Simulation summary

Within r2SCAN, PtCu₁₅Zn₄ (#123) is found to have a density of states at the Fermi level with spin-orbit coupling of 0.29 per eV per atom and an atomization energy per atom with SOC of 3.56 eV per atom.